{"compound": "orthorhombic HfC₂N₄", "space_group": "Pbcn", "method": "r2SCAN+rVV10", "volume of the conventional unit cell (Z = 4) [Å³]": 421.4}
{"compound": "monoclinic AgYO₂", "space_group": "C2/m", "method": "r²SCAN", "volume of the unit cell [Å³]": 131.9, "number of atoms in the cell": 8}
{"compound": "hcp Sr", "space_group": "P63/mmc", "method": "AM05", "cell volume [Å³]": 107.7, "number of atoms in the cell": 2}
{"compound": "monoclinic Ga₂TeSSe", "space_group": "Cc", "method": "HSE06", "unit-cell volume (20 atoms) [Å³]": 587.5}
{"compound": "hexagonal In₃Ag₂Y₃", "space_group": "P6̄2m", "method": "r²SCAN", "volume of the conventional unit cell (Z = 1) [Å³]": 196.7}
{"compound": "monoclinic Zr₂LiNa₃S₆", "space_group": "C2/m", "method": "r²SCAN", "volume of the conventional unit cell [Å³]": 487.0, "number of formula units Z": 2}
{"compound": "trigonal VGaCsF₆", "space_group": "P312", "method": "r2SCAN+U", "unit cell volume [Å³]": 162.6, "number of atoms in the cell": 9}
{"compound": "TiMoTaC3", "space_group": "C2/m", "method": "PET-OMat-S (machine-learned potential)", "conventional cell volume (Z = 4) [Å³]": 254.3, "volume per atom [Å³]": 10.60}
{"compound": "trigonal ordered HgTe₀.₂S₀.₈", "space_group": "P3m1", "method": "r2SCAN+rVV10", "unit cell volume (20 atoms) [Å³]": 546.0, "volume per atom [Å³]": 27.30}
{"compound": "BaCoTe3", "space_group": "P21/c", "method": "r²SCAN", "unit cell volume (Z = 4) [Å³]": 629.8}
{"compound": "β-CuRbC₂", "method": "r²SCAN", "unit cell volume (Z = 1) [Å³]": 99.48, "volume per atom [Å³]": 24.87}
{"compound": "orthorhombic Sn₂ZnMg₂", "space_group": "Ibam", "method": "r²SCAN", "unit cell volume (Z = 4) [Å³]": 458.2}